Calculated properties

Within optB86b-vdW, NaLi2LaBi2 in P-3m1 is found to have a volume of the unit cell of 154.4 Å³, a number of formula units Z of 1 and a volume per atom of 25.73 Å³. Within DFT-PBEsol, Cs2ZnI3Cl in Immm is found to have a volume of the unit cell (Z = 2) of 546.8 Å³. wurtzite aluminium antimonide in P6₃mc was studied in LAK, where its volume of the unit cell equals 123.1 Å³, its number of formula units Z equals 2 and its volume per atom equals 30.78 Å³. indium monoarsenide in Pa3̄ was studied in DFT-r2SCAN, where its volume of the unit cell (16 atoms) equals 417.7 Å³. Within DFT-PBEsol, Ta2NbGe6 in C222 is found to have a cell volume of 285.1 Å³ and a number of formula units Z of 2. AuAgIn3Sn in Pmm2 was studied in DFT-r2SCAN, where its volume of the unit cell equals 146.1 Å³, its number of atoms in the cell equals 6 and its volume per atom equals 24.35 Å³. Co₈Ru in I4/mmm was studied in DFT-PBEsol, where its cell volume (Z = 2) equals 194.7 Å³. CMoTa in P4/nmm was studied in DFT-r2SCAN, where its conventional cell volume equals 77.10 Å³ and its number of formula units Z equals 2. LuAu2In in Fm-3m was studied in PET-OMat-S (machine-learned potential), where its volume of the conventional unit cell (Z = 4) equals 328.3 Å³. Within bond-order (force field), ordered Cd₀.₅Zn₀.₅Te in P3m1 is found to have a unit cell volume (4 atoms) of 122.8 Å³ and a volume per atom of 30.70 Å³. Within DFT-r2SCAN, epsilon-NiIn in P6/mmm is found to have a unit cell volume (Z = 3) of 102.1 Å³ and a volume per atom of 17.02 Å³. LiSTl in P3m1 was studied in MACE-MPA-0 (machine-learned potential), where its conventional cell volume equals 74.50 Å³ and its number of atoms in the cell equals 3. Within r2SCAN+rVV10, O₃Rb₂Sn₂ in Pnma is found to have a unit-cell volume of 683.5 Å³ and a number of formula units Z of 4. Within DFT-PBEsol, CdH₆Zr in R3̄m is found to have a unit cell volume (hexagonal axes) of 179.6 Å³, a number of formula units Z of 3 and a volume per atom of 7.484 Å³. LiSbSn in Cmc2₁ was studied in PET-OMat-S (machine-learned potential), where its volume of the conventional unit cell equals 314.1 Å³ and its number of atoms in the cell equals 12. Within HISS, CHfNZr in I4₁md is found to have a volume of the unit cell of 194.3 Å³ and a number of atoms in the cell of 16.